{"compound": "Sr₅Mo₂N₇", "space_group": "No. 2", "method": "r2SCAN with the gap of HSE06, with independent particles", "highest principal long-wave refractive index": 2.45, "energy of the single oscillator that stands for its dispersion [eV]": 5.5}
{"compound": "trirutile MgSb₂O₆", "method": "r2SCAN with the gap of HSE06, with independent particles", "highest principal long-wave refractive index": 1.94, "energy of the single oscillator that stands for its dispersion [eV]": 10.2}